Task: estimate the r²SCAN result for tetragonal Sr₂TiO₃F₂ [No. 129].
Answer: volume of the conventional unit cell 224.0 Å³ and number of formula units Z 2

Task: estimate the r²SCAN+SOC result for tetragonal MgVGe [No. 129].
Answer: unit cell volume (6 atoms) 99.67 Å³

Task: estimate the HSE result for tetragonal CuGa₂AsTe₂ [No. 119].
Answer: volume of the conventional unit cell 311.5 Å³ and number of formula units Z 2

Q: What does r²SCAN give for calcite-type cadmium carbonate?
A: The unit cell volume (hexagonal axes) is 345.3 Å³ and the number of atoms in the cell is 30.